Computed values

r2SCAN+U shifted to the HSE06 gap predicts that Ba1 F5 Mn1 in No. 19 has a long-wavelength index of refraction of 1.58, a high-frequency dielectric constant of 2.50, an index of refraction at 589 nm of 1.60, a Δn (long-wavelength limit) of 0.031, a Δn at 589 nm of 0.038 and an Abbe number of 37.